DFT results

Crystal  Space group  Functional  Magnetic moment [μB per atom]
CoMnO2  Pna2_1  r²SCAN+U  0.50
FeGe3V12  Pmmm  r2SCAN  0.04
MnNi5Te  P4/mmm  r2SCAN  0.87
NpO6Ra3  C2/m  r2SCAN  0.00